Nb3Zr (P4/mmm) by DFT-r2SCAN -> volume 19.3 Å³ per atom